Calculated properties

Within WC, aluminum tantalate (Cmmm) is found to have a unit cell volume (12 atoms) of 124.3 Å³ and a volume per atom of 10.35 Å³.
Within PET-MAD-S 1.6 (machine-learned potential), cadmium cyanamide (R-3m) is found to have a unit cell volume (hexagonal axes) of 158.2 Å³, a number of formula units Z of 3 and a volume per atom of 13.19 Å³.
CrB-type vanadium monoboride was studied in PBEsol, where its unit cell volume equals 70.92 Å³ and its number of atoms in the cell equals 8.
Within MACE-MPA-0 (machine-learned potential), EuGe2-type barium disilicide is found to have a conventional cell volume (Z = 1) of 77.05 Å³.
ε-Bi2O3 (Pccn) was studied in PBEsol, where its cell volume V equals 352.0 Å³ and its number of formula units Z equals 4.
gaspéite (nickel carbonate) was studied in PBEsol (remark: not the ground state), where its unit cell volume (hexagonal axes, 30 atoms) equals 262.3 Å³.
Within r2SCAN, Nb5Ta2 (R-3m) is found to have a cell volume V (hexagonal axes, 21 atoms) of 378.7 Å³ and a volume per atom of 18.04 Å³.
Ga6N2P3As (P3m1) was studied in PBEsol, where its unit cell volume (12 atoms) equals 209.2 Å³.
Within AM05, C54 titanium disilicide (Fddd) is found to have a unit cell volume of 329.4 Å³, a number of formula units Z of 8 and a volume per atom of 13.72 Å³.
Zn5SeTe4 (C2/m) was studied in PET-OMAD-S (machine-learned potential), where its unit-cell volume (20 atoms) equals 437.4 Å³ and its volume per atom equals 21.87 Å³.
Within r2SCAN, Mg2ZrO4 (C2/m) is found to have a volume of the conventional unit cell (14 atoms) of 180.6 Å³ and a volume per atom of 12.90 Å³.
GaInSb2 (Cm) was studied in PBEsol, where its conventional cell volume equals 1010 Å³, its number of formula units Z equals 8 and its volume per atom equals 31.55 Å³.
P2Ru2WZr (P21/m) was studied in PBEsol, where its unit cell volume (12 atoms) equals 168.8 Å³.
Within r2SCAN+SOC, GaNb8 (I4/mmm) is found to have a unit-cell volume (18 atoms) of 318.8 Å³ and a volume per atom of 17.71 Å³.
B1 strontium telluride was studied in r2SCAN+rVV10, where its unit cell volume equals 297.2 Å³, its number of atoms in the cell equals 8 and its volume per atom equals 37.15 Å³.
tetragonal CsN3 (I4/mcm) was studied in r2SCAN+rVV10, where its unit cell volume equals 335.4 Å³ and its number of atoms in the cell equals 16.
GaLaPtSi2 (I4mm) was studied in r2SCAN, where its volume of the unit cell (10 atoms) equals 190.2 Å³.
Ni11Ge2Te4 (P4mm) was studied in r2SCAN+rVV10, where its conventional cell volume (Z = 1) equals 255.9 Å³.
Within optPBE-vdW, Ta2NbWAg2 (Cmmm) is found to have a cell volume V (Z = 2) of 215.7 Å³ and a volume per atom of 17.98 Å³.
AuHf4N2Zn (P-6m2) was studied in PET-MAD-S 1.6 (machine-learned potential), where its cell volume V equals 124.9 Å³ and its number of formula units Z equals 1.
TiRhPt (P63/mmc) was studied in OFR2, where its unit cell volume (6 atoms) equals 87.46 Å³ and its volume per atom equals 14.58 Å³.
Within SevenNet-0 (machine-learned potential), AlCo8NbTi2 (Fmmm) is found to have a cell volume (Z = 8) of 1164 Å³.
Within SevenNet-0 (machine-learned potential), K2NbO6Ta (Fm-3m) is found to have a unit cell volume of 528.9 Å³ and a number of atoms in the cell of 40.
AgZr4 (I4/m) was studied in EAM (force field) (remark: doubtful: it relaxed to a cell whose proportions differ from the given one's by over 8%), where its unit cell volume (10 atoms) equals 221.7 Å³.